Calculated properties

We ran PBEsol on NY₃ (space group R3̄c) and found that its volume of the unit cell (hexagonal axes, Z = 6) is 543.6 Å³.
When SiZn₄ (space group I4̄2m) is calculated with r²SCAN, the volume of the unit cell (10 atoms) is 168.7 Å³ and the volume per atom is 16.87 Å³.
We ran r²SCAN on AlPd₅Pt₂ (space group Pbam) and found that its volume of the unit cell (Z = 2) is 236.3 Å³.
When Al₂BiO₆Y (space group Pmc2₁) is calculated with r²SCAN, the volume of the unit cell (Z = 2) is 210.2 Å³ and the volume per atom is 10.51 Å³.
When CuAgIn2S2Se2 (space group P1) is calculated with LDA, the volume of the unit cell is 188.5 Å³ and the number of formula units Z is 1.
When BaMg₂O₃ (space group Immm) is calculated with PBEsol, the volume of the unit cell (12 atoms) is 157.2 Å³.
We ran PET-MAD-S 1.6 (machine-learned potential) on Ga₃Pt₂Y₂ (space group P1̄) and found that its volume of the unit cell (7 atoms) is 132.8 Å³ and its volume per atom is 18.98 Å³.
When HP3-S₂Si is calculated with r²SCAN+rVV10, the volume of the unit cell (12 atoms) is 260.3 Å³.
When C₂₀H₁₇ClN₂O₄ (space group P1) is calculated with r²SCAN+rVV10, the volume of the unit cell (44 atoms) is 418.9 Å³.
When InTeZr (space group I4/mmm) is calculated with r²SCAN, the volume of the unit cell (Z = 4) is 290.4 Å³ and the volume per atom is 24.20 Å³.
We ran HSE06 on BrC₂CsN₂ (space group R3̄m) and found that its volume of the unit cell (hexagonal axes) is 624.8 Å³, its number of atoms in the cell is 18 and its volume per atom is 34.71 Å³.
We ran PBEsol on GeHfO₈Si₂ (space group I4̄m2) and found that its volume of the unit cell is 242.4 Å³, its number of formula units Z is 2 and its volume per atom is 10.10 Å³.
When Bi₂Cl₈Mg₃S₂ (space group C2/m) is calculated with PBE+D3, the volume of the unit cell (Z = 2) is 754.8 Å³.
When WNi4 (space group I4/m) is calculated with r²SCAN, the volume of the unit cell (10 atoms) is 113.4 Å³ and the volume per atom is 11.34 Å³.
When MgPd₂Zr (space group Fm3̄m) is calculated with EAM (force field), the volume of the unit cell (16 atoms) is 292.1 Å³.
We ran r²SCAN+rVV10 on skutterudite EuOs₄Sb₁₂ and found that its volume of the unit cell is 814.0 Å³ and its number of formula units Z is 2.
When Ga₅N₂P₂Sb (space group R3m) is calculated with PET-OMat-S (machine-learned potential), the volume of the unit cell (hexagonal axes, 30 atoms) is 556.1 Å³.
We ran PBEsol on Al₄BN₄P (space group R3m) and found that its volume of the unit cell (hexagonal axes, Z = 3) is 323.3 Å³.
We ran r²SCAN+SOC on Li₃Te₄V (space group P4̄3m) and found that its volume of the unit cell (Z = 1) is 284.8 Å³.
When Be₂CoNi (space group Pmc2₁) is calculated with r²SCAN, the volume of the unit cell (8 atoms) is 72.00 Å³.
We ran PBEsol on B₂Ir₂LaN (space group Fmmm) and found that its volume of the unit cell (24 atoms) is 301.8 Å³.
When ZrO2 (space group Pca21) is calculated with r²SCAN, the volume of the unit cell (12 atoms) is 136.7 Å³.
We ran PBEsol on alpha-O₅V₂ and found that its volume of the unit cell (Z = 2) is 176.9 Å³.
We ran r²SCAN+rVV10 on Rb2Na2CdP2 (space group R-3m) and found that its volume of the unit cell (hexagonal axes) is 691.1 Å³ and its number of atoms in the cell is 21.
We ran r²SCAN on BaMg₂Sb₂ (space group C2/c) and found that its volume of the unit cell is 641.5 Å³ and its number of atoms in the cell is 20.
We ran HSE06 on BiCo₂GaO₆ (space group R3) (remark: not the ground state) and found that its volume of the unit cell (hexagonal axes) is 320.3 Å³ and its number of atoms in the cell is 30.
We ran HSE06+D3 on SiS2-type BeCl₂ and found that its volume of the unit cell is 259.8 Å³ and its number of formula units Z is 4.
We ran PBEsol on Ir₂MgNiZn₂Zr₃ (space group Amm2) and found that its volume of the unit cell is 300.2 Å³, its number of atoms in the cell is 18 and its volume per atom is 16.68 Å³.
We ran SevenNet-l3i5 (machine-learned potential) on InMgPSn (space group P4mm) and found that its volume of the unit cell is 99.66 Å³, its number of formula units Z is 1 and its volume per atom is 24.91 Å³.
When O₇Si₂Ti₂ (space group C2/m) is calculated with MACE-MPA-0 (machine-learned potential), the volume of the unit cell is 248.3 Å³, the number of formula units Z is 2 and the volume per atom is 11.29 Å³.
We ran HSE06 on ScTe₂Tl (space group R3̄m) and found that its volume of the unit cell (hexagonal axes, 12 atoms) is 381.8 Å³ and its volume per atom is 31.82 Å³.
When Co₄Ni₃Pt (space group P3m1) is calculated with HSE06, the volume of the unit cell (Z = 1) is 99.23 Å³.